{"compound": "ZrNiCu4", "space_group": "F-43m", "system": "neutral Zr-site vacancy, 24-site supercell", "method": "HSE", "density of states within about 0.4 eV of the Fermi level [states/eV per atom]": 0.392}